Computed values

orthorhombic NiK2Se2 (space group Ibam) by r²SCAN -> cell volume V (20 atoms) 573.2 Å³
orthorhombic Ru2CrY2 (space group Immm) by r²SCAN+rVV10 -> unit cell volume (Z = 2) 191.3 Å³
tetragonal ZrMnPbO5 (space group P4/nmm) by r²SCAN+U+rVV10 -> cell volume 234.6 Å³, number of atoms in the cell 16
monoclinic V12PbSr3O32 (space group C2/m) by r²SCAN+U -> unit cell volume (96 atoms) 1357 Å³
orthorhombic TaCo2Ge2 (space group Pbcm) by PBE -> unit-cell volume 269.4 Å³, number of atoms in the cell 20
rock-salt HfC (space group Fm-3m) by PBE -> unit cell volume 99.83 Å³, number of atoms in the cell 8
monoclinic Cu2CaCs3F9 (space group C2) by r²SCAN+U -> unit cell volume 497.7 Å³, number of atoms in the cell 30, volume per atom 16.59 Å³
orthorhombic TaNb2HfC4 (space group Pmm2) by HSE06 -> unit cell volume 90.86 Å³, number of atoms in the cell 8, volume per atom 11.36 Å³
Au3Ag (space group I4/mmm) by r²SCAN+SOC -> unit cell volume (8 atoms) 138.4 Å³
orthorhombic Ga6Mn2Ti3 (space group Pmmn) by r²SCAN -> unit-cell volume 336.4 Å³, number of atoms in the cell 22
rhombohedral GaBiO3 (space group R32) by MACE-MPA-0+D3(BJ) (machine-learned potential) -> cell volume (hexagonal axes) 391.8 Å³, number of formula units Z 6
Zn2Ge2PAs3 (space group Amm2) by PBEsol -> unit cell volume (32 atoms) 700.3 Å³